crystal	symmetry	case	method	remark	result
RaCo2(PO4)2	R-3	-	r²SCAN+U	-	ΔEf -2.5 eV atom⁻¹
trigonal lithium iron aluminum hydride LiFeAlH6	P312	-	r2SCAN	-	density ρ 1.84 g/cm^3; energy relative to the most stable decomposition products 49 meV per atom; cohesive energy 2.84 eV atom⁻¹
cubic SrRuO3	Pm-3m	-	r2SCAN	has imaginary modes	frequency of the most unstable phonon mode -178 cm-1
trigonal cesium palladium telluride CsPd2Te3	P-3m1	-	r2SCAN	-	V/N 34 Å³/atom
cubic hafnium tungsten oxide HfW2O8	P2_13	-	r2SCAN	-	minimum W–O interatomic distance 1.71 Å; minimum Hf–O interatomic distance 2.04 Å
C3H9Li2NO7S	P-1	-	r²SCAN+rVV10	-	average electron effective mass 13.00 m₀
cubic Mn-Fe-Co compound MnFeCo2	Fm-3m	-	r2SCAN	-	density ρ 8.27 g/cm^3; energy relative to the most stable decomposition products 19 meV per atom; cohesive energy 4.52 eV atom⁻¹; total density of states (TDOS) at EF 0.38 per eV per atom
trigonal SbSeCl	P3m1	isolated sheet, N = 3 layers	r²SCAN+D3(BJ)	doubtful: the gap is so narrow that the bands may be crossed or inverted	calculated band gap 0.1 eV
LaPd5InP2	P4/mmm	-	r2SCAN	-	bulk modulus 142 GPa
rhombohedral calcium yttrium bismuth oxide Ca2YBiO6	R3	mobile electrons	HSE06+SOC	-	Seebeck coefficient S at T = 600 K and doping concentration 1e+18 cm⁻³ -582 μV K⁻¹; Seebeck coefficient S at T = 600 K and doping concentration 1e+19 cm⁻³ -387 μV K⁻¹; Seebeck coefficient S at T = 600 K and doping concentration 1e+20 cm⁻³ -218 μV K⁻¹; Seebeck coefficient S at T = 600 K and doping concentration 1e+21 cm⁻³ -112 μV K⁻¹
tetragonal Sc-Mg-Zr-Cu compound ScMgZrCu	P4mm	-	r2SCAN	-	wavelength of the dip in reflectivity 500 nm; dip reflectivity R_dip 57 %
tetragonal LaRu2SiP	I4mm	-	r2SCAN	-	wavelength of the dip in reflectivity 690 nm; dip reflectivity R_dip 41 %
tetragonal MnLi2SiTe4	I-42m	using the MgLi2SiTe4 cell parameters	PBEsol	-	average electron effective mass 1.01 m₀
Ti2CoSb	P21/m	-	r²SCAN+rVV10	-	ΔEf -0.4 eV atom⁻¹
hexagonal zirconium cobalt silicide Zr2Co3Si	P6_3/mmc	-	r2SCAN	-	plasma frequency 3.18 eV; vF,rms 2.68 ×10⁵ m/s; ρλ 13.9 ×10⁻¹⁶ Ω m²; minimum plasma frequency 2.59 eV; max. plasma freq. 4.10 eV; figure of merit ρλ along the optimal transport axis 8.42 ×10⁻¹⁶ Ω m²
orthorhombic Zr-Pt-Cu-Al compound Zr2PtCuAl4	Amm2	-	PET-MAD-S 1.6 (machine-learned potential)	-	VRH shear modulus G 70.16 GPa; isotropic Young's modulus in the Voigt–Reuss–Hill (VRH) scheme 177.5 GPa; ν_VRH 0.265; polycrystalline longitudinal sound velocity 5.667 km s⁻¹; shear sound speed (polycrystalline) 3.204 km s⁻¹; ΘD (elastic) 415.3 K
monoclinic hafnium tin oxide Hf3SnO8	P2	-	r2SCAN	-	a-axis lattice thermal conductivity at 300 K (r2SCAN, phonon BTE) 13.00 W/(m·K); r2SCAN lattice thermal conductivity κL in the b direction at 300 K from the phonon Boltzmann equation 8.48 W/(m·K); lattice thermal conductivity along the c axis at 300 K (BTE, r2SCAN) 12.73 W/(m·K); r2SCAN BTE mean free path Λ50 at 50% thermal conductivity accumulation at 300 K 58.3 nm; Tr(κL)/3 of the isotopically pure material at 300 K (BTE, r2SCAN functional) 11.48 W/(m·K); four-phonon scattering rate of heat-carrying phonons normalized to their total rate at 300 K (Boltzmann equation, r2SCAN functional) 3.0 %
SrLaMgNbO6	I-4	holes	HSE06+SOC	-	Seebeck coefficient S at T = 300 K and doping concentration 1e+18 cm⁻³ 721 μV K⁻¹; Seebeck coefficient S at T = 300 K and doping concentration 1e+19 cm⁻³ 523 μV K⁻¹; Seebeck coefficient S at T = 300 K and doping concentration 1e+20 cm⁻³ 329 μV K⁻¹; Seebeck coefficient S at T = 300 K and doping concentration 1e+21 cm⁻³ 156 μV K⁻¹
orthorhombic rubidium sodium copper bromide Rb2NaCuBr5	Cmc2_1	-	r²SCAN+U+rVV10	-	ΔEf -1.4 eV atom⁻¹
tetragonal Ti2Fe2Co2InAl	P-4m2	-	r2SCAN	-	principal EFG component Vzz at the In site 1.87 ×10²¹ V/m²; EFG asymmetry parameter η at the In site 0.00; In NQCC (absolute value) 34.9 MHz; highest NQR transition frequency for In 5.82 MHz; principal EFG component Vzz at the Al site 0.20 ×10²¹ V/m²; EFG asymmetry parameter η at the Al site 0.00
tetragonal Ti-Fe-Pt compound Ti4FePt5	P4/mmm	-	r2SCAN	-	calculated band gap 0.0 eV
ZrS	P4/nmm	-	r2SCAN	-	density ρ 5.68 g/cm^3; cohesive energy 5.99 eV atom⁻¹; total density of states (TDOS) at EF 0.667 per eV per atom
tetragonal strontium platinum silicide SrPtSi3	I4mm	-	r2SCAN	-	ωp 4.8 eV; rms Fermi velocity 0.74 ×10⁶ m/s; logarithmic moment ωln of the Eliashberg function 22 meV; root-mean-square phonon energy ħω_2 weighted by electron–phonon coupling 27 meV; EPC constant λ × second moment of the phonon energy ⟨ω²⟩ 370 meV²; median phonon energy weighted by α²F(ω)/ω 24 meV
GaSb/Al0.4375Ga0.5625As0.125Sb0.875 on GaSb(001)	-	-	HSE06+SOC	-	CBO (Al0.4375Ga0.5625As0.125Sb0.875 − GaSb) 0.247 eV; VBO (GaSb − Al0.4375Ga0.5625As0.125Sb0.875) 0.230 eV; calculated bandgap of GaSb 0.589 eV; calculated bandgap of Al0.4375Ga0.5625As0.125Sb0.875 1.07 eV